According to DFT-r2SCAN, tetragonal PdRhCaAs₂ (space group I4̄m2) has an average atomic basin volume of calcium from Bader analysis of 13.8 Å³, an average atomic basin volume of rhodium from Bader analysis of 19.5 Å³, an average atomic basin volume of palladium from Bader analysis of 18.8 Å³ and an average atomic basin volume of arsenic from Bader analysis of 20.2 Å³.
At the BLYP level, neutral V_Ca (11-fold site) in tetragonal Bi₈Ag₃Ca₄ (space group P4̄m2) (30-atom cell) shows a density of electronic states g(E) within roughly 0.4 eV on either side of the Fermi level of 0.509 states/eV per atom.
According to r²SCAN+U, AgCoScF6 (space group P-31c) has a K/μ of 3.38, a longitudinal wave velocity of 4.15 km s⁻¹, a S-wave velocity VS of 1.91 km s⁻¹, a mean sound velocity vm of 2.15 km s⁻¹, a θD of 264 K and a minimum lattice thermal conductivity κ_min of 0.75 W m-1 K-1.
At the DFT-PBEsol level, rhombohedral Al₅AgCo (space group R3m) (remark: doubtful: two programs disagree under PBEsol) shows a net magnetic moment μ of 0.1 μ_B/atom.
According to DFT-r2SCAN, monoclinic Bi₂RhCoZr₂ (space group Pm) has a stiffness matrix element C11 of 210 GPa, a stiffness matrix element C12 of 89.9 GPa, a stiffness matrix element C13 of 95.1 GPa, a stiffness matrix element C22 of 209 GPa, a stiffness matrix element C23 of 94.8 GPa and a stiffness matrix element C33 of 206 GPa.
According to DFT-r2SCAN, Hf3NiRhAuAl3 (space group P-6) has a Re εr at 633 nm wavelength of 2.6 and an Im(ε) at 633 nm of 26.
At the DFT-r2SCAN level, tetragonal CoBiBa₂O₆ (space group I4/mmm) shows a calculated density of 7.51 g/cm^3, an energy above the convex hull of competing phases of 72 meV/atom and an E_coh of 4.76 eV atom⁻¹.
At the r²SCAN with HSE06 band edges level, V_Li in triclinic Li₂Rb₂SiO₄ (space group P1̄) (site 2i at 0.43 0.19 0.44, in the growth that favours it most) (remark: further charges may be stable) shows a formation energy (charge 0, Fermi level at VBM) of 1.13 eV and a formation energy (charge -1, Fermi level at VBM) of 2.92 eV.
At the r²SCAN+rVV10 level, orthorhombic USe₂Br (space group Cmcm) shows an electric field gradient (EFG) Vzz at selenium nuclei of 10.0 ×10²¹ V/m², a ηQ(Se) of 0.02, an electric field gradient (EFG) Vzz at bromine nuclei of -13.0 ×10²¹ V/m², a ηQ(Br) of 0.04, a magnitude of the Br quadrupole coupling constant of 96.7 MHz and a highest nuclear quadrupole resonance frequency of bromine of 48.4 MHz.
At the DFT-r2SCAN level, the C_O–Hf_Si complex in α-quartz silica (space group P3₂21) (remark: C_O–Hf_Si(+3) has rearranged away from the named sites; C_O–Hf_Si(+3) may not be converged; C_O–Hf_Si(+2) may not be converged; the host may rearrange around C_O–Hf_Si(+2); the host may rearrange around C_O–Hf_Si(+3)) shows a (3+/2+) CTL above the VBM of 0.03 eV.
At the DFT-r2SCAN level, a (010)-oriented surface of orthorhombic AlCoPu (space group Amm2) (outermost layer Pu, subsurface Co) shows a work function of 3.0 eV.
At the r²SCAN+rVV10 level, C6H2O2Cl4·3H2O (space group P-1) shows a minimum H–O interatomic distance of 0.97 Å, a minimum C–O interatomic distance of 1.34 Å, a distance between nearest carbon atoms of 1.39 Å and a minimum C–Cl interatomic distance of 1.71 Å.